Computed values

According to HSE06 + SOC, TlAgSe [#62] has a undoped carriers of each sign (600 K) of 4.2e+15 per cm³ and a undoped carriers of each sign (900 K) of 2.3e+17 per cm³.
At the HSE06 hybrid DFT level, ZrGeTeSe3 [#36] shows a calculated band gap of 1.0 eV.